Calculated properties

| Formula | Space group | Case | Functional | Remark | Result |
|---|---|---|---|---|---|
| Ca3Mg2Cu2P4 | P-3m1 | neutral P vacancy (7-fold site), 33-atom cell | HSE06 | - | calculated width of the largest electronic gap close to E_F 0.639 eV; calculated energy gap between occupied and unoccupied states 0.000 eV |
| As2 B5 Cu10 In5 S18 | P1 | dopant pair: middle | HSE06 | - | calculated width of the largest electronic gap close to E_F 1.444 eV; calculated energy gap between occupied and unoccupied states 0.523 eV |
| Ca2 La1 O6 Ru1 | Pc | - | AM05 | not the ground state | calculated width of the largest electronic gap close to E_F 0.221 eV; calculated energy gap between occupied and unoccupied states 0.221 eV |
| CsTaP2O8 | C2/m | - | r²SCAN | - | calculated width of the largest electronic gap close to E_F 3.978 eV; calculated energy gap between occupied and unoccupied states 3.978 eV |
| As2 Ga7 Sb5 | I4̄m2 | point defect Sn_Sb (site 3 of 3), 1-in-10 replacement | HSE06 | - | calculated width of the largest electronic gap close to E_F 0.365 eV; calculated energy gap between occupied and unoccupied states 0.000 eV |
| Al4 As1 P2 Sb1 | I4̄ | point defect C_P (site 1 of 2), 1-in-8 replacement | mBJ | - | calculated width of the largest electronic gap close to E_F 1.727 eV; calculated energy gap between occupied and unoccupied states 0.000 eV |
| Hg2 Mo2 O7 | P2/c | point defect Pt_Hg, 1-in-8 replacement | HSE06 | - | calculated width of the largest electronic gap close to E_F 2.268 eV; calculated energy gap between occupied and unoccupied states 2.268 eV |
| Ga2 S2 Te1 | I4₁md | point defect As_Te, 1-in-6 replacement | r²SCAN | - | calculated width of the largest electronic gap close to E_F 1.211 eV; calculated energy gap between occupied and unoccupied states 0.919 eV |
| Bi1 Br6 In1 K2 | R3 | point defect As_Bi, 1-in-4 replacement | PBE0-1/3 | - | calculated width of the largest electronic gap close to E_F 3.255 eV; calculated energy gap between occupied and unoccupied states 3.255 eV |
| Al3 Ga3 P5 Sb1 | Cm | - | HSE06 | - | calculated width of the largest electronic gap close to E_F 1.353 eV; calculated energy gap between occupied and unoccupied states 1.353 eV |
| BaFe2B2O7 | R32 | N substituting for O (2-fold site), 1 in 28 | r2SCAN+rVV10 | not the ground state | calculated width of the largest electronic gap close to E_F 1.054 eV; calculated energy gap between occupied and unoccupied states 0.583 eV |
| NaO3Cl | P213 | - | r²SCAN | - | calculated width of the largest electronic gap close to E_F 6.232 eV; calculated energy gap between occupied and unoccupied states 6.232 eV |
| Al1 Cr1 F6 | P3̄1c | point defect Hg_Al, 1-in-6 replacement | HSE06 | - | calculated width of the largest electronic gap close to E_F 4.622 eV; calculated energy gap between occupied and unoccupied states 0.288 eV; total spin moment m_s of the cell 17 μ_B; largest on-site spin moment 2.786 μ_B |